| Compound | Symmetry | Functional | Result |
|---|---|---|---|
| rhombohedral GeSi3 | R3m | DFT (PBEsol) | volume of the unit cell (hexagonal axes) 252.7 Å³; number of formula units Z 3 |
| monoclinic MnNi8Pt2 | C2/m | DFT (PBEsol) | unit-cell volume (22 atoms) 252.8 Å³; volume per atom 11.49 Å³ |
| orthorhombic Mg2Si3 | Pnnm | DFT-LDA | conventional cell volume (10 atoms) 184.5 Å³; volume per atom 18.45 Å³ |
| Sc3In2Ga | P4/mmm | DFT (r2SCAN) | volume of the unit cell (Z = 1) 126.2 Å³; volume per atom 21.04 Å³ |
| Zr2PTe2 | R-3m | DFT (PBE) | volume of the unit cell (hexagonal axes, 15 atoms) 391.4 Å³ |
| Y2Ni2Au | Cmmm | DFT (r2SCAN) | cell volume 190.2 Å³; number of formula units Z 2; volume per atom 19.02 Å³ |
| orthorhombic Cl5Cs3CuLi | Pnma | r²SCAN+rVV10 | conventional cell volume (Z = 4) 1238 Å³ |
| diamond cubic elemental tin | - | DFT (PBE) | unit cell volume (8 atoms) 294.9 Å³; volume per atom 36.87 Å³ |
| rhombohedral Ac2MnNiO6 | R-3 | PBE+U | cell volume V (hexagonal axes) 377.1 Å³; number of atoms in the cell 30 |
| cubic Cr4CuSe8Zn | F-43m | DFT (PBEsol) | cell volume V (Z = 4) 1099 Å³ |
| Rh | Fm-3m | DFT (PBE) | cell volume (4 atoms) 56.12 Å³ |
| MgAg2GeSe4 | C2 | DFT (PBEsol) | unit-cell volume (Z = 2) 403.9 Å³ |